Computed values

intermetallic Zn₅In [Cmmm] / r²SCAN / maximum ρλ over the transport axes 6.68 ×10⁻¹⁶ Ω m²